First-principles data

a-Hf₁₂.₅Al₂₅O₆₂.₅, cobalt atom occupying an aluminum site / HSE06 (remark: this method missed its lab check; a learned potential made the glass; only 2 of 6 sites gave a value) / standard deviation over sites of the vertical charge transition level above the VBM, charge -1 to -2: 0.58 eV
La₂AgCu(010) surface [#31], film thickness 22.4 Å / HSE12 / WF: 2.4 eV
Ba2InSi [Amm2] / r²SCAN / 3p orbital population per Si atom (occupied states): 3.7 / centre of gravity of the occupied Si 3p states with respect to the Fermi energy: -1.47 eV
Li2BeF4 [R-3] / HSE06+D3 / theoretical minimum vertical gap between the valence and conduction bands: 10.13 eV
L21 ThAu₂In(110) surface, film thickness 10.0 Å / HSE06 / WF: 4.0 eV
Mn₄Co₃Ru [#47] / r²SCAN / reflectivity (450 nm): 56 % / reflectivity (550 nm): 50 % / reflectivity (633 nm): 45 % / reflectivity (650 nm): 45 %
LiVF4 [P21/c] / HSE06 / theoretical minimum vertical gap between the valence and conduction bands: 3.58 eV
lead zirconate [#87] / HSEsol / theoretical energy gap: 3.2 eV
C40 tantalum disilicide [#181] / r²SCAN+rVV10 / mass per unit volume: 9.16 g/cm³ / signed distance to the hull of all other phases (positive above): -122 meV/atom / cohesive energy: 6.48 eV per atom / total density of states (TDOS) at E_F: 0.31 per eV per atom; vs expt.: density = 9140 kg/m³ (C40)
Ga₅SbAs₄ [#82] / r²SCAN / lowest optical phonon frequency at Γ (imaginary shown as negative): 85.46 cm^-1
Ce₂USe₃S₃ [#189] / r²SCAN / Ce spin moment magnitude (with SOC): 0.54 Bohr magnetons / U spin moment magnitude (with SOC): 1.31 Bohr magnetons / total spin mag. moment incl. SO coupling: 1.93 μB per formula unit
Cu₂InSn [#38] / r²SCAN / mean Bader effective charge Q_B of Cu: -0.30 e / mean Bader effective charge Q_B of In: 0.38 e / mean Bader effective charge Q_B of Sn: 0.23 e
FeRhAu [#63] / r²SCAN / Fe spin moment magnitude (with SOC): 3.31 Bohr magnetons / Rh spin moment magnitude (with SOC): 0.83 Bohr magnetons / total spin mag. moment incl. SO coupling: 4.11 μB per formula unit
GaSiTe [#166] / HSE06 / theoretical energy gap: 1.2 eV
4H-SiC(0001) contacted by Ti₃Sb / r²SCAN / interfacial energy σ: 0.97 J m-2
Mg4IrCu2 [R-3m], (0001) surface, 14.1 Å film / TASK / electronic DOS in a window of about ±0.2 eV centered on the Fermi energy: 0.496 states/eV per atom